r2SCAN gives the (110) surface of PtNiSb4 [P2/m] (12.6 Å film) a vacuum work function of 4.75 eV.